Computed values

Rb2NaNp3O12 (R-3m) was studied in r2SCAN+SOC, where its spin-splitting energy ΔE (VB) equals 0.00 meV, its valence-band spin-splitting constant equals 0.00 eV Å, its conduction-electron spin splitting equals 0.00 meV and its spin-splitting coefficient α_CB equals 0.00 eV Å.

Within r2SCAN+SOC, C22H32N12O10Zn (P-1) is found to have a spin-splitting energy ΔE (VB) of 0.00 meV, a valence-band spin-splitting constant of 0.00 eV Å, a conduction-electron spin splitting of 0.00 meV and a spin-splitting coefficient α_CB of 0.00 eV Å.